- CuGaF2Cl2 (space group P4mm, #99): PBE+D3(BJ) cell volume V 95.82 Å³, number of formula units Z 1
- LaScB2O6 (space group R-3): SCAN cell volume V (hexagonal axes, 30 atoms) 352.1 Å³
- CsRbLi2SSe (space group Amm2): DFT-r2SCAN cell volume V 425.7 Å³, number of formula units Z 2
- intermetallic PtRhCo2 (space group P2/m, #10): DFT-PBEsol cell volume V 52.07 Å³, number of atoms in the cell 4
- intermetallic CoPtNi2Cu4 (space group I4mm, #107): HISS (remark: doubtful) cell volume V 201.1 Å³, number of atoms in the cell 16
- palladium monosilicide (space group P213, #198): DFT-PBE cell volume V (Z = 4) 116.3 Å³
- Ga2AlN3 (space group I-4m2): optB88-vdW cell volume V 137.7 Å³, number of formula units Z 2
- galena (lead(II) sulfide): PET-OMat-S (machine-learned potential) cell volume V 216.3 Å³, number of formula units Z 4
- lead tin mercury selenide (Pb2Sn3HgSe6) (space group Cm, #8): SevenNet-l3i5 (machine-learned potential) cell volume V 676.2 Å³, number of formula units Z 2
- Cs3NaU2Se6 (space group C2/m): r2SCAN+rVV10 cell volume V 791.0 Å³, number of formula units Z 2
- calcium rhodium gallium germanide (CaRh3GaGe) (space group P-6m2, #187): AM05 cell volume V 101.5 Å³, number of formula units Z 1
- SiGeAs2O (space group P21, #4): DFT-r2SCAN cell volume V 209.9 Å³, number of atoms in the cell 10
- Zr4SSe6Te (space group P3m1, #156): PBE+D3(BJ) cell volume V 293.8 Å³, number of formula units Z 1, volume per atom 24.49 Å³
- barium bismuthate (space group P-1, #2): DFT-r2SCAN cell volume V 165.7 Å³, number of atoms in the cell 10, volume per atom 16.57 Å³
- potassium thallium oxide (K3TlO2) (space group Imm2, #44): DFT-r2SCAN cell volume V (12 atoms) 297.1 Å³
- intermetallic RePdAl2 (space group Fm-3m, #225): DFT-r2SCAN cell volume V 223.0 Å³, number of atoms in the cell 16, volume per atom 13.94 Å³
- intermetallic ZrHfPt (space group P4/nmm, #129): AM05 cell volume V 114.0 Å³, number of formula units Z 2, volume per atom 19.00 Å³
- aluminum tin telluride (Al2SnTe) (space group I-42d, #122): DFT-PBEsol cell volume V 480.1 Å³, number of formula units Z 4
- rhodium zinc antimonide (Rh4Zn3Sb) (space group I4/mmm, #139): r2SCAN+D3(BJ) cell volume V 222.2 Å³, number of atoms in the cell 16, volume per atom 13.88 Å³
- manganese zirconium sulfide (Mn3ZrS5) (space group P2/c, #13): r2SCAN+rVV10 cell volume V 1374 Å³, number of formula units Z 8, volume per atom 19.08 Å³
- α-titanium(III) chloride: rev-vdW-DF2 cell volume V (hexagonal axes, Z = 6) 536.5 Å³, volume per atom 22.36 Å³
- eta-Ti3N2 (space group R-3m, #166): r2SCAN+SOC cell volume V (hexagonal axes, 15 atoms) 167.2 Å³
- intermetallic MgHf2Au3 (space group P4/mmm, #123): DFT-HSE06 cell volume V (Z = 1) 113.4 Å³, volume per atom 18.90 Å³
- Sr2Zn3O5 (space group Immm): r2SCAN+D3(BJ) cell volume V 255.0 Å³, number of atoms in the cell 20
- Rb2SBr4 (space group I4/mmm, #139): HSEsol cell volume V (14 atoms) 512.2 Å³, volume per atom 36.59 Å³
- intermetallic ZrPdAl (space group Cmcm, #63): DFT-r2SCAN cell volume V (Z = 4) 212.0 Å³
- intermetallic CoNi2 (space group Cm, #8): DFT-r2SCAN cell volume V (12 atoms) 126.8 Å³
- copper indium hafnium oxide (CuInHfO4) (space group Imma, #74): MACE-MPA-0 (machine-learned potential) (remark: doubtful: the cells may differ in a second way, such as a distortion that only some of them made, so their differences needn't come from the stated change) cell volume V (Z = 4) 355.2 Å³
- ordered Na3OBr0.25Cl0.25I0.5 (space group I4/mmm, #139): MACE-MPA-0 (machine-learned potential) cell volume V (40 atoms) 835.2 Å³
- β-LiPb (space group Pm-3m): DFT (LDA) cell volume V 41.62 Å³, number of atoms in the cell 2, volume per atom 20.81 Å³
- intermetallic Fe5Pt3 (space group P4/mmm, #123): EAM (force field) cell volume V 98.45 Å³, number of atoms in the cell 8
- Ta2AsP (space group Imm2): DFT (LDA) cell volume V 127.4 Å³, number of atoms in the cell 8, volume per atom 15.92 Å³